Computed values

Crystal  Method  Remark  Result
Pn-3m Ag2O(100) on P63/mmc InSe(0001)  r²SCAN+rVV10  -  work of separation 0.645 J m⁻²; shortest interatomic distance across the interface 2.68 angstrom; interface dipole potential 0.294 eV
orthorhombic CaZrO3 (010)/hexagonal InN (10-10) interface  r²SCAN+rVV10  -  work of separation 1.27 J m⁻²; shortest interatomic distance across the interface 2.12 angstrom; interface dipole potential -0.183 eV
Im-3m Fe(110) on R-3c AlF3(10-14)  r²SCAN+rVV10  this method failed a lab check: work of separation  work of separation 0.709 J m⁻²
D03 LaMg3 (110)/X1-La2SiO5 (100) interface, fit 2  r²SCAN+rVV10  this method failed a lab check: work of separation  work of separation 1.10 J m⁻²
WC-type MoP (10-11)/fcc Cu (111) interface, fit 3  r²SCAN+rVV10  -  work of separation 3.33 J m⁻²; shortest interatomic distance across the interface 2.36 angstrom; contact potential difference -0.666 eV
trirutile ZnSb2O6 (100)/tetragonal Ba2ZnN2 (001) interface  r²SCAN+rVV10  -  work of separation 1.32 J m⁻²; shortest interatomic distance across the interface 2.54 angstrom; interface dipole potential 4.76 eV
chalcopyrite ZnSnSb2 (110)/orthorhombic ScAlN2 (100) [wurtzite (11-20)] interface  r²SCAN+rVV10  -  work of separation 1.05 J m⁻²; shortest interatomic distance across the interface 2.02 angstrom; interface dipole potential 2.74 eV
tetragonal Mo3B2 (100)/trigonal BaZnO2 (01-12) interface  r²SCAN+rVV10  this method failed a lab check: work of separation  work of separation 2.63 J m⁻²
bcc Na (110)/D022 NbGa3 (001) interface, fit 3  r²SCAN+rVV10  -  work of separation 1.20 J m⁻²; shortest interatomic distance across the interface 2.86 angstrom; contact potential difference -1.71 eV
CdSb-type ZnAs (001)/monoclinic Ta2O5 (100) interface  r²SCAN+rVV10  -  work of separation 0.44 J m⁻²; shortest interatomic distance across the interface 2.05 angstrom; interface dipole potential 0.17 eV
cubic NaCl (100)/cubic ZnSe (110) interface, fit 2  r²SCAN+rVV10  -  work of separation 0.295 J m⁻²; shortest interatomic distance across the interface 2.58 angstrom; interface dipole potential -1.01 eV
rhombohedral Al2O3 (01-12)/tetragonal BaO2 (110) interface  r²SCAN+rVV10  -  work of separation 1.11 J m⁻²; shortest interatomic distance across the interface 1.84 angstrom; interface dipole potential 2.70 eV
oP10-CrB4 (001)/hexagonal MoTe2 (0001) interface  r²SCAN+rVV10  this method failed a lab check: work of separation  work of separation 0.82 J m⁻²
P63/mmc Ti2GaN(0001) on I4122 CdAs2(100)  r²SCAN+rVV10  this method failed a lab check: work of separation  work of separation 3.56 J m⁻²
P2/c ScTaO4(110) on Cmc21 BaMgF4(010)  r²SCAN+rVV10  -  work of separation 0.625 J m⁻²; shortest interatomic distance across the interface 2.15 angstrom; interface dipole potential 0.930 eV
antifluorite Rh2P (100)/cubic NbN (100) interface  r²SCAN+rVV10  -  work of separation 3.44 J m⁻²; shortest interatomic distance across the interface 2.23 angstrom; contact potential difference 1.29 eV
bcc Cs (100)/hexagonal TiB2 (10-12) interface  r²SCAN+rVV10  -  work of separation 1.27 J m⁻²; shortest interatomic distance across the interface 3.11 angstrom; contact potential difference -3.09 eV
fcc Pt (110)/L12 NbIr3 (110) interface, fit 3  r²SCAN+rVV10  -  work of separation 6.59 J m⁻²; shortest interatomic distance across the interface 2.73 angstrom; contact potential difference 1.54 eV
AlB2-type ThNi2 (10-10)/rhombohedral RbNdSe2 (10-11) interface  r²SCAN+rVV10  this method failed a lab check: work of separation  work of separation 1.26 J m⁻²
film of Pb (001) on TaN-terminated ε-TaN-type TaN (11−21)  r²SCAN+rVV10  -  work of separation 1.55 J m⁻²; min(W_sep, 2γ_metal) 0.93 J m⁻²; contact angle θ 0 °; interfacial separation 2.38 angstrom
cubic CdSe (110)/tetragonal InGaSb2 (100) [zincblende (110)] interface, fit 3  r²SCAN+rVV10  -  work of separation 0.49 J m⁻²; shortest interatomic distance across the interface 2.67 angstrom; interface dipole energy 0.26 eV
stannite Cu2CdGeTe4 (110)/hexagonal WSe2 (0001) interface  r²SCAN+rVV10  -  work of separation 0.230 J m⁻²; shortest interatomic distance across the interface 2.43 angstrom; interface dipole potential 0.630 eV
film of Ru (0001) on corundum-type Ga2O3 (01−12)  r²SCAN+rVV10  this method failed a lab check: a work of adhesion's change between two substrates  work of separation 1.95 J m⁻²; min(W_sep, 2γ_metal) 1.95 J m⁻²; contact angle θ 113 °
tetragonal Hf3Si2 (111)/orthorhombic Ag3Sn (001) interface  r²SCAN+rVV10  -  work of separation 2.63 J m⁻²; shortest interatomic distance across the interface 2.74 angstrom; contact potential difference -0.46 eV
cubic ScN (100)/trigonal CdAs2O6 (10-10) interface  r²SCAN+rVV10  -  work of separation 0.98 J m⁻²; shortest interatomic distance across the interface 2.23 angstrom; interface dipole potential -1.89 eV
hexagonal PbI2 (0001) [4H polytype]/tetragonal BaTe3 (101) interface  r²SCAN+rVV10  -  work of separation 0.256 J m⁻²; shortest interatomic distance across the interface 3.24 angstrom; interface dipole potential 0.496 eV
Pm-3m FeNi3(110) on Fm-3m HfO2(110)  r²SCAN+rVV10  this method failed a lab check: work of separation  work of separation 2.68 J m⁻²
hexagonal V2AlC (0001)/hexagonal ScAl3C3 (0001) interface  r²SCAN+rVV10  this method failed a lab check: work of separation  work of separation 1.56 J m⁻²
cubic SrTiO3 (100)/orthorhombic Y3TaO7 (010) interface  r²SCAN+rVV10  -  work of separation 1.65 J m⁻²; shortest interatomic distance across the interface 1.78 angstrom; interface dipole potential 0.265 eV
rhombohedral MgTiO3 (0001)/rhombohedral Y6WO12 (10-11) interface  r²SCAN+rVV10  -  work of separation 2.37 J m⁻²; shortest interatomic distance across the interface 1.87 angstrom; interface dipole potential -0.804 eV
orthorhombic FeSe2 (101)/orthorhombic CsPbBr3 (010) interface  r²SCAN+rVV10  -  work of separation 0.508 J m⁻²; shortest interatomic distance across the interface 2.65 angstrom; interface dipole potential -0.00322 eV
monoclinic BaBiO3 (20-1)/rhombohedral NiBr2 (0001) interface  r²SCAN+rVV10  -  work of separation 0.24 J m⁻²; shortest interatomic distance across the interface 3.49 angstrom; interface dipole potential -1.17 eV